First-principles data

Mo4Se3 (No. 166) was studied in r²SCAN+rVV10, where its volume equals 17 Å³ per atom.
Within PET-OMat-S (machine-learned potential), Y2TiNbGe2 (No. 115) is found to have a volume of 21 Å³ per atom.